Computed values

r2SCAN+D3(BJ) run on TiSnSe2Te2 [P2/m] finished: unit cell volume = 164.9 Å³, number of atoms in the cell = 6
PET-OMat-S (machine-learned potential) run on orthorhombic Ga2AlAs2Sb [Imm2, orthorhombic] finished: unit cell volume (Z = 2) = 309.8 Å³, volume per atom = 25.82 Å³
DFT-PBEsol run on cubic CaZnAl4 [F-43m, cubic] finished: cell volume V = 463.9 Å³, number of atoms in the cell = 24
DFT-PBEsol run on rhombohedral Ba3Mg3SbAs2H3 [R3, rhombohedral] finished: unit cell volume (hexagonal axes) = 808.7 Å³, number of formula units Z = 3, volume per atom = 22.46 Å³
DFT-PBEsol run on rutile molybdenum dioxide [P42/mnm, tetragonal] (remark: doubtful: the cells may be in different spin or electronic states, so their differences needn't come from the stated change) finished: conventional cell volume (6 atoms) = 67.29 Å³
DFT-PBEsol run on hexagonal TiSiC2 [P63mc, hexagonal] finished: unit cell volume (Z = 2) = 92.46 Å³, volume per atom = 11.56 Å³
DFT-r2SCAN run on triclinic Al15Sn8MoO32 [P1, triclinic] finished: volume of the conventional unit cell (56 atoms) = 801.9 Å³, volume per atom = 14.32 Å³
r2SCAN+U run on monoclinic NaNp2F8 [C2/m, monoclinic] finished: unit cell volume = 279.2 Å³, number of atoms in the cell = 22
PET-OMat-S (machine-learned potential) run on orthorhombic Mn3Co3Ni2 [Immm, orthorhombic] finished: unit cell volume = 184.2 Å³, number of formula units Z = 2
DFT-r2SCAN run on hexagonal CsNaS [P-6m2, hexagonal] finished: unit-cell volume (Z = 1) = 97.19 Å³
DFT-PBE run on Ta3Ru2Si3 [Cmcm] finished: unit-cell volume = 483.8 Å³, number of atoms in the cell = 32
DFT-HSE06 run on monoclinic PtZn4Ag4 [Cm, monoclinic] finished: cell volume V (18 atoms) = 288.3 Å³, volume per atom = 16.02 Å³
DFT-r2SCAN run on orthorhombic Gd5Sc3O12 [I212121, orthorhombic] finished: cell volume = 1140 Å³, number of atoms in the cell = 80
mBEEF run on Cs2RbCl3 [P-3m1] finished: unit cell volume = 249.7 Å³, number of atoms in the cell = 6
DFT-r2SCAN run on rhombohedral Al7P6Sb [R3m, rhombohedral] finished: unit cell volume (hexagonal axes) = 910.3 Å³, number of atoms in the cell = 42
DFT-PBEsol run on cubic LiTiCoGe [F-43m, cubic] finished: unit cell volume (Z = 4) = 190.9 Å³